DFT results

- Mn2MgF6 (R3, No. 146): r2SCAN+U cell volume (hexagonal axes, 27 atoms) 364.2 Å³
- Rh3Mn4Te4 (P-43m, No. 215): r2SCAN+rVV10 cell volume (Z = 1) 221.5 Å³